With the RPA on a reaction (on r2SCAN's orbitals), we obtain for Ca2ZnP2 (Cmc21) an energy to give off solid Zn by the RPA of 0.68 eV per Zn atom.